Task: estimate the r²SCAN result for InY3O6 in Cmc21, #36.
Answer: high-frequency dielectric constant 4.12, ionic part of the relative permittivity 11.6, refr. index 2.03, birefringence δ 0.089, reflectance in the transparent region below the gap 0.116 and clamped-ion polarisability 16.8 Å³ per formula unit

Task: estimate the HSE06 result for YScS3 in Pnma.
Answer: high-frequency dielectric constant 6.66, refr. index 2.58, birefringence δ 0.068, reflectance in the transparent region below the gap 0.195 and clamped-ion polarisability 16.6 Å³ per formula unit